| compound | symmetry | method | average sound velocity v_m [km s⁻¹] | longitudinal sound velocity along the fastest direction [km s⁻¹] | speed of the slowest acoustic mode in its slowest direction [km s⁻¹] | polycrystalline specific acoustic impedance ρv_L [MRayl] | Cahill's glass limit of the phonon thermal conductivity at 300 K [W/mK] |
|---|---|---|---|---|---|---|---|
| Cu2Pd3O5 | Cccm | r²SCAN+U | 2.55 | 7.12 | 1.50 | 41.3 | 0.96 |
| FeSbO4 | Cmmm | r²SCAN+U | 4.51 | 9.10 | 2.74 | 45.3 | 1.37 |
| zinc blende AlP | - | r²SCAN+rVV10 | 5.14 | 8.76 | 3.83 | 19.4 | 1.06 |